Simulation summary

[r²SCAN + SOC] AgZnInF6 (No. 163), mobile electrons: Seebeck coefficient (1e+18 cm⁻³ doping, 900 K) = -547 μV/K, Seebeck coefficient (1e+19 cm⁻³ doping, 900 K) = -350 μV/K, Seebeck coefficient (1e+20 cm⁻³ doping, 900 K) = -168 μV/K
[HSE06 + SOC] KC3O4N3 (No. 12), hole transport: Seebeck coefficient (1e+18 cm⁻³ doping, 900 K) = 660 μV/K, Seebeck coefficient (1e+19 cm⁻³ doping, 900 K) = 462 μV/K, Seebeck coefficient (1e+20 cm⁻³ doping, 900 K) = 268 μV/K, Seebeck coefficient (1e+21 cm⁻³ doping, 900 K) = 96 μV/K
[r²SCAN + SOC] RhSiTe (No. 14), hole transport (remark: The undoped crystal's own electrons and holes change the coefficient by 10 μV/K or more up to 10¹⁸ per cm³ at 600 K and up to 10¹⁹ at 900 K, and the second set's often at heavier doping and lower temperature too. Those values hang on the gap, and on giving electrons and holes the same relaxation time. r2SCAN usually makes a gap too narrow. HSE06 gives these bands a gap of 0.95 eV): Seebeck coefficient (1e+18 cm⁻³ doping, 900 K) = 160 μV/K, Seebeck coefficient (1e+19 cm⁻³ doping, 900 K) = 423 μV/K, Seebeck coefficient (1e+20 cm⁻³ doping, 900 K) = 324 μV/K, Seebeck coefficient (1e+21 cm⁻³ doping, 900 K) = 146 μV/K
[HSE06 + SOC] AgAlGeS4 (No. 82), mobile electrons: Seebeck coefficient (1e+18 cm⁻³ doping, 900 K) = -766 μV/K, Seebeck coefficient (1e+19 cm⁻³ doping, 900 K) = -568 μV/K, Seebeck coefficient (1e+20 cm⁻³ doping, 900 K) = -371 μV/K, Seebeck coefficient (1e+21 cm⁻³ doping, 900 K) = -178 μV/K